Simulation summary

- Li2CeLuF8 [I-4, no. 82]: r2SCAN+U energy above hull (E_hull) 21 meV atom⁻¹, D_calc 5.35 g/cm³
- Na3Li3HgBr8 [R-3m, no. 166]: r2SCAN+rVV10 energy above hull (E_hull) 14 meV atom⁻¹, cohesive energy of the solid 2.90 eV per atom, D_calc 4.21 g/cm³, DFT+SOC formation energy -1.505 eV per atom
- C14H13N3O [P21, no. 4]: r2SCAN+rVV10 energy above hull (E_hull) 246 meV atom⁻¹, cohesive energy of the solid 5.04 eV per atom, D_calc 1.38 g/cm³
- K3PmY2Se6 [C2/m]: r2SCAN+rVV10 (remark: 4f levels left out) energy above hull (E_hull) 2 meV atom⁻¹, D_calc 4.35 g/cm³
- CsBa2US5 [Immm, no. 71]: r2SCAN+rVV10 energy above hull (E_hull) 0.0 meV atom⁻¹, cohesive energy of the solid 4.99 eV per atom, D_calc 4.59 g/cm³, DFT+SOC formation energy -2.046 eV per atom
- Ba10Sn5Te14S6 [Pm, no. 6]: r2SCAN+rVV10 energy above hull (E_hull) 2 meV atom⁻¹, cohesive energy of the solid 4.10 eV per atom, D_calc 5.04 g/cm³, DFT+SOC formation energy -1.441 eV per atom
- Hg3AsSe4Br [P63mc]: r2SCAN+rVV10 energy above hull (E_hull) 0.0 meV atom⁻¹, cohesive energy of the solid 2.25 eV per atom, D_calc 7.22 g/cm³, DFT+SOC formation energy -0.305 eV per atom
- ScHO [F-43m, no. 216]: r2SCAN meta-GGA energy above hull (E_hull) 25 meV atom⁻¹, cohesive energy of the solid 5.45 eV per atom, D_calc 3.51 g/cm³
- K2Mn(PO4)2 [P-3, no. 147]: r2SCAN+U energy above hull (E_hull) 0.0 meV atom⁻¹, D_calc 2.94 g/cm³
- Sr2NdTaO6 [P21/c]: r2SCAN meta-GGA (remark: 4f levels left out) energy above hull (E_hull) 0.0 meV atom⁻¹, D_calc 6.70 g/cm³, DFT+SOC formation energy -3.357 eV per atom
- C7H6BNO2 [Fdd2, no. 43]: r2SCAN+rVV10 energy above hull (E_hull) 327 meV atom⁻¹, cohesive energy of the solid 5.28 eV per atom, D_calc 1.51 g/cm³
- Cu2Fe3Sb(PO4)6 [P1, no. 1]: r2SCAN+U energy above hull (E_hull) 40 meV atom⁻¹, D_calc 3.75 g/cm³, DFT+SOC formation energy -2.043 eV per atom
- NaInSnCl4 [P21/m]: r2SCAN+rVV10 energy above hull (E_hull) 128 meV atom⁻¹, cohesive energy of the solid 3.11 eV per atom, D_calc 3.10 g/cm³, DFT+SOC formation energy -1.317 eV per atom
- K2Ca2SbP [P4mm, no. 99]: r2SCAN+rVV10 energy above hull (E_hull) 31 meV atom⁻¹, cohesive energy of the solid 3.06 eV per atom, D_calc 2.49 g/cm³, DFT+SOC formation energy -0.954 eV per atom
- C8H12HgN2S2 [C2/c, no. 15]: r2SCAN+rVV10 energy above hull (E_hull) 149 meV atom⁻¹, cohesive energy of the solid 4.34 eV per atom, D_calc 2.62 g/cm³, DFT+SOC formation energy -0.089 eV per atom
- PbIn2I6 [R3, no. 146]: r2SCAN+rVV10 energy above hull (E_hull) 46 meV atom⁻¹, cohesive energy of the solid 2.49 eV per atom, D_calc 5.42 g/cm³, DFT+SOC formation energy -0.553 eV per atom